Simulation summary

ScNbTe$_2$ in P-6m2 by r²SCAN+rVV10 => cell volume V (Z = 1) 91.12 Å³
LiAg$_3$ in I4/mmm by PW91 => unit cell volume 135.5 Å³, number of formula units Z 2
PbZnSnSe$_4$ in I-4 by r²SCAN+rVV10 => volume of the unit cell 429.1 Å³, number of atoms in the cell 14
Ti$_3$Co$_5$ in Cmmm by EAM (force field) (remark: doubtful: it relaxed to a cell whose proportions differ from the given one's by over 8%) => cell volume V (16 atoms) 214.5 Å³, volume per atom 13.41 Å³